crystal, symmetry, system, theory, result
PbBi6O4(PO4)4, P-1, -, "a learned potential, harmonic, on a structure that the potential relaxed and DFT didn't", ratio of the lowest phonon gap's upper edge to its lower (1 if there is no gap) by a learned potential 1.52; zero-point energy by a learned potential 74.9 meV per atom; vibrational entropy at 298 K by a learned potential 704 J/(mol K)
Co3Al2Ge, Cmmm, same cell size and shape as Co3Ga2Ge, PBEsol+DMFT, electronic heat capacity coefficient γ 31.902 mJ/(mol K²)
Y6SbTe3Se2, C2/m, -, r2SCAN+rVV10, energy above hull 37 meV/atom; cohesive energy 5.19 eV/atom; states at Fermi level 0.43 per eV per atom; unenhanced Sommerfeld coefficient 12.1 mJ/(mol K²); density 6.06 g/cm³; formation energy with spin-orbit coupling -1.700 eV/atom
La3AgSnSe7, P6_3, -, r2SCAN+rVV10, vibrational entropy (50 K) 74 J/(mol K); vibrational entropy (100 K) 199 J/(mol K); vibrational entropy (200 K) 377 J/(mol K); vibrational entropy (298 K) 490 J/(mol K); vibrational entropy (600 K) 695 J/(mol K); vibrational entropy (1000 K) 847 J/(mol K)
Mn3Ir4, I4/mmm, -, PBEsol+DMFT, electronic heat capacity coefficient γ 35.406 mJ/(mol K²)
Ba2CuPoO6, Fm-3m, -, DFT-r2SCAN, energy above hull 0.0 meV/atom; cohesive energy 4.52 eV/atom; states at Fermi level 0.07 per eV per atom; unenhanced Sommerfeld coefficient 1.7 mJ/(mol K²); density 7.59 g/cm³; formation energy with spin-orbit coupling -1.735 eV/atom
ZrMn4Pt15, P4/mmm, -, DFT-r2SCAN, energy above hull 4 meV/atom; cohesive energy 5.83 eV/atom; states at Fermi level 0.70 per eV per atom; unenhanced Sommerfeld coefficient 32.8 mJ/(mol K²); density 17.66 g/cm³; formation energy with spin-orbit coupling -0.610 eV/atom
Sc4PS3, Pm-3m, -, DFT-PBEsol, mean linear thermal expansion coefficient at 300 K 11.17 10⁻⁶/K; mean Grüneisen parameter at 300 K 1.700; heat capacity at constant pressure at 300 K 183.12 J/(mol K); entropy at 298.15 K 197.44 J/(mol K)
Ba3Mg3Ag8, Immm, -, DFT-r2SCAN, energy above hull 53 meV/atom; cohesive energy 2.65 eV/atom; states at Fermi level 0.47 per eV per atom; unenhanced Sommerfeld coefficient 15.5 mJ/(mol K²); density 6.31 g/cm³
Hf2Ni, I4/mcm, -, r2SCAN+DMFT at 600 K with a fixed double counting, "magnetic ions' share of the states at the poorer edge of the gap by DMFT, taken as 0 if there is no gap or a wide band sets it 0.00 %; electronic heat capacity coefficient by DMFT 4.5 mJ/(mol K²)"
VPt3, -, "film, in (001) orientation,, t_film ≈ 9 Å, surface ∥ parent {0001}_hex, Ni replacing the outermost Pt", PBEsol+DMFT, electronic heat capacity coefficient γ 17.032 mJ/(mol K²)
Y2Co3, Cmce, -, DFT-r2SCAN, energy above hull 13 meV/atom; cohesive energy 4.60 eV/atom; states at Fermi level 0.68 per eV per atom; unenhanced Sommerfeld coefficient 8.00 mJ/(mol K²); density 6.52 g/cm³
TiSeTe, P21/m, -, PBEsol+DMFT, electronic heat capacity coefficient γ 2.697 mJ/(mol K²)
AuRhO2, R-3m, -, DFT-PBEsol, lowest optical phonon at the zone centre (negative if imaginary) 105.3 cm⁻¹; mean linear thermal expansion coefficient at 300 K 5.913 10⁻⁶/K; thermal expansion coefficient across the c axis at 300 K 4.728 10⁻⁶/K; thermal expansion coefficient along the c axis at 300 K 8.281 10⁻⁶/K; mean Grüneisen parameter at 300 K 1.312; heat capacity at constant pressure at 300 K 76.44 J/(mol K)
GeSbP, Pm, -, r2SCAN+rVV10, isochoric heat capacity (50 K) 23.1 J/(mol K); isochoric heat capacity (100 K) 43.5 J/(mol K); isochoric heat capacity (200 K) 62.4 J/(mol K); isochoric heat capacity (298 K) 68.7 J/(mol K); isochoric heat capacity (600 K) 73.2 J/(mol K); isochoric heat capacity (1000 K) 74.1 J/(mol K)
LaNiAs, I4_1md, -, DFT-r2SCAN, energy above hull 58 meV/atom; cohesive energy 4.99 eV/atom; states at Fermi level 0.51 per eV per atom; unenhanced Sommerfeld coefficient 3.63 mJ/(mol K²); density 7.34 g/cm³
CeGdSe4S2, Amm2, -, r2SCAN+rVV10, energy above hull 1 meV/atom; cohesive energy 4.69 eV/atom; states at Fermi level 0.37 per eV per atom; unenhanced Sommerfeld coefficient 6.96 mJ/(mol K²); density 6.21 g/cm³
MgCo4Ge6, I-42m, -, DFT-r2SCAN, energy above hull 0.0 meV/atom; cohesive energy 4.11 eV/atom; states at Fermi level 0.26 per eV per atom; unenhanced Sommerfeld coefficient 6.6 mJ/(mol K²); density 7.22 g/cm³
MnFe3Si4, R3, -, r2SCAN+DMFT at 600 K with a fixed double counting, "magnetic ions' share of the states at the poorer edge of the gap by DMFT, taken as 0 if there is no gap or a wide band sets it 0.00 %; electronic heat capacity coefficient by DMFT 17.20 mJ/(mol K²)"
TiMn3, C2/m, -, DFT-r2SCAN, cohesive energy 3.56 eV/atom; states at Fermi level 0.60 per eV per atom; unenhanced Sommerfeld coefficient 5.68 mJ/(mol K²); density 6.19 g/cm³
Mg2AgAlTe4, I-42m, -, DFT-r2SCAN, lowest optical phonon at the zone centre (negative if imaginary) 40.84 cm⁻¹; mean linear thermal expansion coefficient at 300 K 6.515 10⁻⁶/K; mean Grüneisen parameter at 300 K 0.676; heat capacity at constant pressure at 300 K 188.88 J/(mol K); entropy at 298.15 K 319.92 J/(mol K)
Y2RhGa3, P6_3/mmc, -, PBEsol+DMFT, electronic heat capacity coefficient γ 11.490 mJ/(mol K²)
Nb5Mo, Cmmm, -, DFT-r2SCAN, energy above hull 13 meV/atom; cohesive energy 6.34 eV/atom; states at Fermi level 1.20 per eV per atom; unenhanced Sommerfeld coefficient 16.98 mJ/(mol K²); density 8.84 g/cm³
NiGaO3, P6_3/mmc, -0.5% equibiaxial strain in (11-20), PBEsol+DMFT, electronic heat capacity coefficient γ 37.515 mJ/(mol K²)